First-principles data

Mg$_4$TeSe$_2$S in P-4m2, Na-on-Mg substitution (NaMg); r2SCAN+rVV10, against HSE06's band edges; acceptor ionization energy 1.06 eV; deepest defect level measured from the nearest band edge 1.06 eV
Cu$_2$Al$_2$Se$_3$S in C2, interstitial Cl ($\mathrm{Cl_{i}}$); r2SCAN, against HSE06's band edges; acceptor ionization energy 1.17 eV; deepest defect level measured from the nearest band edge 1.17 eV
ScSb3Te6 in R-3m, N on Te's site; a hydrogen-like model (on r2SCAN+rVV10's band mass) (remark: a hydrogen-like estimate); acceptor ionization energy 0.00 eV; deepest defect level measured from the nearest band edge 0.00 eV
Cu$_2$HgSnSe$_3$S in Cm, interstitial F ($\mathrm{F_{i}}$); a hydrogen-like model (on r2SCAN's band mass) (remark: a hydrogen-like estimate); acceptor ionization energy 0.07 eV; deepest defect level measured from the nearest band edge 0.07 eV
2H-carborundum in P6$_3$mc, Cu-on-Si substitution (CuSi); r2SCAN, against HSE06's band edges; acceptor ionization energy 1.43 eV; deepest defect level measured from the nearest band edge 1.43 eV
alpha-aluminium oxide in R-3c, Be-on-Al substitution (BeAl); r2SCAN, against HSE06's band edges; acceptor ionization energy 2.13 eV; deepest defect level measured from the nearest band edge 2.13 eV; defect emission peak energy 4.55 eV; classical energy barrier to non-radiative capture at the defect 3.66 eV
CuAu-I InAlAs$_2$, Zn-on-In substitution (ZnIn); r2SCAN+rVV10, against HSE06's band edges; acceptor ionization energy 0.06 eV; deepest defect level measured from the nearest band edge 0.06 eV
Cd$_4$BeTe$_5$ in I-4, Li-on-Be substitution (LiBe); a hydrogen-like model (on r2SCAN+rVV10's band mass) (remark: a hydrogen-like estimate); acceptor ionization energy 0.06 eV; deepest defect level measured from the nearest band edge 0.06 eV